Crystal  Space group  Functional  Remark  Unit cell volume (4 atoms) [Å³]
Mn3 Ni1  Pm-3m  GAM  doubtful: a missing or small moment may come from starting with too little spin, or none  42.18